Within r²SCAN+rVV10, Tl4Nd3TmS8 (R-3m) is found to have an n-type DOS effective mass of 1.3 mₑ, an effective conduction band density of states (300 K) of 3.6e+19 cm⁻³, an energy difference between the first and second conduction bands of 0.15 eV, a m_h* of 0.36 mₑ, a hole DOS mass m_dh of 0.38 mₑ and a N_V (300 K) of 5.8e+18 cm⁻³. Within r²SCAN+rVV10, the gold indium sulfide AuInS2 (No. 4) is found to have an n-type DOS effective mass of 0.91 mₑ, an effective conduction band density of states (300 K) of 2.2e+19 cm⁻³, an energy difference between the first and second conduction bands of 1.17 eV, a m_h* of 0.72 mₑ, a hole DOS mass m_dh of 2.0 mₑ and a N_V (300 K) of 7.2e+19 cm⁻³. vacancy-ordered double perovskite cesium chloroplatinate was studied in r²SCAN+rVV10, where its n-type DOS effective mass equals 1.7 mₑ, its effective conduction band density of states (300 K) equals 5.7e+19 cm⁻³, its energy difference between the first and second conduction bands equals 0.64 eV, its m_h* equals 5.5 mₑ, its hole DOS mass m_dh equals 16 mₑ and its N_V (300 K) equals 1.6e+21 cm⁻³. the manganese titanium sulfide Mn2TiS4 (No. 12) was studied in r2SCAN, where its n-type DOS effective mass equals 1.2 mₑ, its effective conduction band density of states (300 K) equals 3.2e+19 cm⁻³, its separation between the lowest conduction band and the next one of the same spin equals 0.77 eV, its m_h* equals 1.2 mₑ, its hole DOS mass m_dh equals 4.5 mₑ and its N_V (300 K) equals 2.4e+20 cm⁻³. LiMn(SO4)F (P-1) was studied in r²SCAN+U, where its n-type DOS effective mass equals 0.59 mₑ, its effective conduction band density of states (300 K) equals 1.1e+19 cm⁻³, its separation between the lowest conduction band and the next one of the same spin equals 0.46 eV, its m_h* equals 26 mₑ, its hole DOS mass m_dh equals 13 mₑ and its N_V (300 K) equals 1.1e+21 cm⁻³. Y3AsO6 (Cmc21) was studied in r2SCAN, where its n-type DOS effective mass equals 2.7 mₑ, its effective conduction band density of states (300 K) equals 1.1e+20 cm⁻³, its energy difference between the first and second conduction bands equals 0.59 eV, its m_h* equals 3.0 mₑ, its hole DOS mass m_dh equals 7.2 mₑ and its N_V (300 K) equals 4.9e+20 cm⁻³. Within r²SCAN+rVV10, the zinc indium aluminum telluride ZnInAlTe4 (No. 82) is found to have an n-type DOS effective mass of 0.40 mₑ, an effective conduction band density of states (300 K) of 6.3e+18 cm⁻³, an energy difference between the first and second conduction bands of 0.65 eV, a m_h* of 0.54 mₑ, a hole DOS mass m_dh of 1.6 mₑ and a N_V (300 K) of 5.1e+19 cm⁻³. Within r²SCAN+rVV10, C20H40CoN4O12 (No. 2) is found to have an n-type DOS effective mass of 8.3 mₑ, an effective conduction band density of states (300 K) of 6e+20 cm⁻³, a separation between the lowest conduction band and the next one of the same spin of 0.00 eV, a ΔE from CBM to opposite-spin CBM of 0.06 eV, a m_h* of 39 mₑ and a hole DOS mass m_dh of 8.8 mₑ. GaAtBr (No. 1) was studied in r²SCAN+rVV10, where its n-type DOS effective mass equals 0.56 mₑ, its effective conduction band density of states (300 K) equals 1e+19 cm⁻³, its energy difference between the first and second conduction bands equals 1.28 eV, its m_h* equals 1.0 mₑ, its hole DOS mass m_dh equals 1.9 mₑ and its N_V (300 K) equals 6.4e+19 cm⁻³. Within r²SCAN+rVV10, the barium aluminum arsenide Ba3Al2As4 (No. 62) is found to have an n-type DOS effective mass of 1.5 mₑ, an effective conduction band density of states (300 K) of 4.7e+19 cm⁻³, an energy difference between the first and second conduction bands of 0.00 eV, a m_h* of 1.3 mₑ, a hole DOS mass m_dh of 1.5 mₑ and a N_V (300 K) of 4.7e+19 cm⁻³. Within r²SCAN+U, the sodium iron zirconium fluoride NaFeZr2F11 (No. 12) is found to have an n-type DOS effective mass of 9.8 mₑ, an effective conduction band density of states (300 K) of 7.8e+20 cm⁻³, a separation between the lowest conduction band and the next one of the same spin of 0.01 eV, a hole DOS mass m_dh of 26 mₑ, a N_V (300 K) of 3.4e+21 cm⁻³ and a valence-band separation E_v1 − E_v2 within the VBM spin channel of 2.03 eV. the potassium silver gold hydride K2AgAuH6 (No. 139) was studied in r2SCAN, where its n-type DOS effective mass equals 4.0 mₑ, its effective conduction band density of states (300 K) equals 2e+20 cm⁻³, its energy difference between the first and second conduction bands equals 1.18 eV, its m_h* equals 0.31 mₑ, its hole DOS mass m_dh equals 0.87 mₑ and its N_V (300 K) equals 2e+19 cm⁻³. Within r²SCAN+rVV10, the calcium dysprosium copper telluride CaDyCuTe3 (No. 11) is found to have an n-type DOS effective mass of 0.75 mₑ, an effective conduction band density of states (300 K) of 1.6e+19 cm⁻³, an energy difference between the first and second conduction bands of 0.38 eV, a m_h* of 0.59 mₑ, a hole DOS mass m_dh of 1.2 mₑ and a N_V (300 K) of 3.3e+19 cm⁻³. Ti3TeS8 (No. 166) was studied in r²SCAN+rVV10, where its n-type DOS effective mass equals 1.3 mₑ, its effective conduction band density of states (300 K) equals 3.7e+19 cm⁻³, its energy difference between the first and second conduction bands equals 0.00 eV, its m_h* equals 1.2 mₑ, its hole DOS mass m_dh equals 6.3 mₑ and its N_V (300 K) equals 3.9e+20 cm⁻³. C13H10O3S4 (P-1) was studied in r²SCAN+rVV10, where its n-type DOS effective mass equals 9.5 mₑ, its effective conduction band density of states (300 K) equals 7.3e+20 cm⁻³, its energy difference between the first and second conduction bands equals 0.12 eV, its m_h* equals 4.7 mₑ, its hole DOS mass m_dh equals 3.7 mₑ and its N_V (300 K) equals 1.8e+20 cm⁻³. ferroelectric perovskite cadmium titanium oxide (No. 33) was studied in r2SCAN, where its n-type DOS effective mass equals 6.2 mₑ, its effective conduction band density of states (300 K) equals 3.8e+20 cm⁻³, its energy difference between the first and second conduction bands equals 0.00 eV, its m_h* equals 2.7 mₑ, its hole DOS mass m_dh equals 2.6 mₑ and its N_V (300 K) equals 1.1e+20 cm⁻³. the lithium cerium beryllium hydride LiCeBe2H8 (No. 147) was studied in r2SCAN, where its n-type DOS effective mass equals 25 mₑ, its effective conduction band density of states (300 K) equals 3.2e+21 cm⁻³, its separation between the lowest conduction band and the next one of the same spin equals 0.03 eV, its ΔE from CBM to opposite-spin CBM equals 0.62 eV, its hole DOS mass m_dh equals 27 mₑ and its N_V (300 K) equals 3.6e+21 cm⁻³. the cesium silver hafnium telluride Cs2Ag2HfTe4 (No. 21) was studied in r²SCAN+rVV10, where its n-type DOS effective mass equals 0.55 mₑ, its effective conduction band density of states (300 K) equals 1e+19 cm⁻³, its energy difference between the first and second conduction bands equals 0.62 eV, its m_h* equals 0.83 mₑ, its hole DOS mass m_dh equals 0.89 mₑ and its N_V (300 K) equals 2.1e+19 cm⁻³. Within r2SCAN, the sodium plutonium vanadium selenide Na3PuV2Se6 (No. 12) is found to have an n-type DOS effective mass of 7.7 mₑ, an effective conduction band density of states (300 K) of 5.3e+20 cm⁻³, a separation between the lowest conduction band and the next one of the same spin of 0.01 eV, a ΔE from CBM to opposite-spin CBM of 1.59 eV, a m_h* of 3.8 mₑ and a hole DOS mass m_dh of 4.4 mₑ. rubidium beryllium fluoroborate (No. 167) was studied in r2SCAN, where its n-type DOS effective mass equals 0.55 mₑ, its effective conduction band density of states (300 K) equals 1e+19 cm⁻³, its energy difference between the first and second conduction bands equals 0.92 eV, its m_h* equals 3.4 mₑ, its hole DOS mass m_dh equals 6.5 mₑ and its N_V (300 K) equals 4.1e+20 cm⁻³. C4H2N3O4Rb (No. 14) was studied in r²SCAN+rVV10, where its n-type DOS effective mass equals 3.7 mₑ, its effective conduction band density of states (300 K) equals 1.8e+20 cm⁻³, its energy difference between the first and second conduction bands equals 0.00 eV, its m_h* equals 13 mₑ, its hole DOS mass m_dh equals 18 mₑ and its N_V (300 K) equals 1.9e+21 cm⁻³. the cesium lead dysprosium iodide CsPbDyI6 (No. 149) was studied in r²SCAN+rVV10, where its n-type DOS effective mass equals 4.1 mₑ, its effective conduction band density of states (300 K) equals 2e+20 cm⁻³, its energy difference between the first and second conduction bands equals 0.10 eV, its m_h* equals 3.9 mₑ, its hole DOS mass m_dh equals 4.2 mₑ and its N_V (300 K) equals 2.2e+20 cm⁻³. Within r2SCAN, Hg2O2HBr (No. 65) is found to have an n-type DOS effective mass of 0.33 mₑ, an effective conduction band density of states (300 K) of 4.9e+18 cm⁻³, an energy difference between the first and second conduction bands of 3.81 eV, a m_h* of 1.6 mₑ, a hole DOS mass m_dh of 1.9 mₑ and a N_V (300 K) of 6.8e+19 cm⁻³. C12H24CdCl6N4O2 (No. 2) was studied in r²SCAN+rVV10, where its n-type DOS effective mass equals 15 mₑ, its effective conduction band density of states (300 K) equals 1.5e+21 cm⁻³, its energy difference between the first and second conduction bands equals 0.22 eV, its m_h* equals 19 mₑ, its hole DOS mass m_dh equals 12 mₑ and its N_V (300 K) equals 1.1e+21 cm⁻³. Within r2SCAN, magnesium pyrosulfate (No. 2) is found to have an n-type DOS effective mass of 0.63 mₑ, an effective conduction band density of states (300 K) of 1.3e+19 cm⁻³, an energy difference between the first and second conduction bands of 0.91 eV, a m_h* of 15 mₑ, a hole DOS mass m_dh of 13 mₑ and a N_V (300 K) of 1.1e+21 cm⁻³. Within r²SCAN+rVV10, C6H9N3S (No. 2) is found to have an n-type DOS effective mass of 4.6 mₑ, an effective conduction band density of states (300 K) of 2.5e+20 cm⁻³, an energy difference between the first and second conduction bands of 0.05 eV, a hole DOS mass m_dh of 20 mₑ, a N_V (300 K) of 2.3e+21 cm⁻³ and a VB1–VB2 splitting of 0.00 eV. C13H8BrNO3S (No. 2) was studied in r²SCAN+rVV10, where its n-type DOS effective mass equals 3.2 mₑ, its effective conduction band density of states (300 K) equals 1.4e+20 cm⁻³, its energy difference between the first and second conduction bands equals 0.01 eV, its m_h* equals 2.3 mₑ, its hole DOS mass m_dh equals 4.2 mₑ and its N_V (300 K) equals 2.2e+20 cm⁻³. Within r²SCAN+rVV10, K2NpSbSe4 (No. 10) is found to have an n-type DOS effective mass of 0.39 mₑ, an effective conduction band density of states (300 K) of 6.2e+18 cm⁻³, a separation between the lowest conduction band and the next one of the same spin of 0.82 eV, a ΔE from CBM to opposite-spin CBM of 0.02 eV, a m_h* of 0.92 mₑ and a hole DOS mass m_dh of 2.3 mₑ. the rubidium tantalum iodide RbTaI6 (No. 216) was studied in r²SCAN+rVV10, where its n-type DOS effective mass equals 4.0 mₑ, its effective conduction band density of states (300 K) equals 2e+20 cm⁻³, its energy difference between the first and second conduction bands equals 0.00 eV, its m_h* equals 1.1 mₑ, its hole DOS mass m_dh equals 4.8 mₑ and its N_V (300 K) equals 2.7e+20 cm⁻³. Within r²SCAN+rVV10, the francium holmium cadmium selenide FrHoCdSe3 (No. 63) is found to have an n-type DOS effective mass of 0.25 mₑ, an effective conduction band density of states (300 K) of 3.2e+18 cm⁻³, an energy difference between the first and second conduction bands of 0.24 eV, a m_h* of 0.79 mₑ, a hole DOS mass m_dh of 1.2 mₑ and a N_V (300 K) of 3.4e+19 cm⁻³. Within r²SCAN+rVV10, CsTlSiSe3 (P-1) is found to have an n-type DOS effective mass of 1.5 mₑ, an effective conduction band density of states (300 K) of 4.6e+19 cm⁻³, an energy difference between the first and second conduction bands of 0.88 eV, a m_h* of 1.6 mₑ, a hole DOS mass m_dh of 1.6 mₑ and a N_V (300 K) of 5.1e+19 cm⁻³. Within r²SCAN+rVV10, Na3Sc2UTe6 (C2/m) is found to have an n-type DOS effective mass of 1.5 mₑ, an effective conduction band density of states (300 K) of 4.4e+19 cm⁻³, a separation between the lowest conduction band and the next one of the same spin of 0.11 eV, a m_h* of 19 mₑ, a hole DOS mass m_dh of 10 mₑ and a N_V (300 K) of 8.5e+20 cm⁻³.